- WRuCu2 (Ama2): r²SCAN+D3(BJ)-ATM unit-cell volume 209.2 Å³, number of formula units Z 4, volume per atom 13.07 Å³
- SrMnZnP (No. 129): MACE-MPA-0 (machine-learned potential) cell volume 160.9 Å³, number of formula units Z 2, volume per atom 20.11 Å³
- ScIn5Al6O18 (Pmc21): HSE06 volume of the conventional unit cell 579.6 Å³, number of formula units Z 2
- Na2Cu8Se5 (No. 139): HSE06 volume of the conventional unit cell 527.1 Å³, number of atoms in the cell 30
- HgAuSBr (No. 11): r2SCAN unit-cell volume (Z = 2) 229.2 Å³
- WRuIr2 (No. 139): r²SCAN+rVV10 conventional cell volume (Z = 2) 113.9 Å³, volume per atom 14.24 Å³
- CoSnSi2 (P-3): r2SCAN unit-cell volume (Z = 20) 1392 Å³
- LaYIn2O6 (No. 156): MACE-MPA-0 (machine-learned potential) cell volume V 140.0 Å³, number of atoms in the cell 10, volume per atom 14.00 Å³
- NdGaCl4 (No. 141): r²SCAN+rVV10 unit cell volume (Z = 4) 636.2 Å³
- inverse Heusler Fe2NiGa: PBEsol unit cell volume (16 atoms) 182.1 Å³
- Re3Ru2Be (No. 189): r2SCAN cell volume (Z = 1) 81.30 Å³, volume per atom 13.55 Å³
- RuPdGeSi (No. 4): r2SCAN cell volume V (Z = 2) 111.7 Å³